Formula  Space group  Method  Result
full-Heusler MnRu2Sb  -  r2SCAN  Ru-projected spin moment magnitude from a calculation with spin-orbit coupling 0.17 μ_B; Mn-projected spin moment magnitude from a calculation with spin-orbit coupling 3.85 μ_B
hocartite (Ag2FeS4Sn)  -  r2SCAN  Fe-projected spin moment magnitude from a calculation with spin-orbit coupling 3.27 μ_B
orthorhombic Ta5Ti  #65  r2SCAN  Ti-projected spin moment magnitude from a calculation with spin-orbit coupling 0.51 μ_B
rhombohedral LiNpSe2  #166  r2SCAN  Np-projected spin moment magnitude from a calculation with spin-orbit coupling 3.60 μ_B; total spin moment (SOC included) 3.88 μB per formula unit
trigonal NiS4Ta2  #164  r2SCAN+rVV10  Ni-projected spin moment magnitude from a calculation with spin-orbit coupling 0.88 μ_B
trigonal O6PaPuV  #163  r2SCAN  Pu-projected spin moment magnitude from a calculation with spin-orbit coupling 3.66 μ_B; V-projected spin moment magnitude from a calculation with spin-orbit coupling 1.33 μ_B; total spin moment (SOC included) 5.83 μB per formula unit
monoclinic BiCl6CuTl  #5  r2SCAN+rVV10  Cu-projected spin moment magnitude from a calculation with spin-orbit coupling 0.57 μ_B
CoNiPt  I4mm  r2SCAN  Co-projected spin moment magnitude from a calculation with spin-orbit coupling 2.11 μ_B; Ni-projected spin moment magnitude from a calculation with spin-orbit coupling 0.86 μ_B; Pt-projected spin moment magnitude from a calculation with spin-orbit coupling 0.29 μ_B; total spin moment (SOC included) 3.06 μB per formula unit
triclinic O8Ra2Rh3  #2  r2SCAN  Rh-projected spin moment magnitude from a calculation with spin-orbit coupling 0.35 μ_B
tetragonal AuHPuSb  #129  r2SCAN  Pu-projected spin moment magnitude from a calculation with spin-orbit coupling 4.42 μ_B
TlGaUCl6  P-31c  r2SCAN+U  U-projected spin moment magnitude from a calculation with spin-orbit coupling 1.78 μ_B; total spin moment (SOC included) 1.90 μB per formula unit
rhombohedral Cu4InMn2Sn  #166  r2SCAN  Mn-projected spin moment magnitude from a calculation with spin-orbit coupling 3.95 μ_B; total spin moment (SOC included) 8.02 μB per formula unit